Simulation summary

Within PBEsol, Cd5STeSe3 (Pm) is found to have a unit-cell volume of 572.7 Å³ and a number of formula units Z of 2.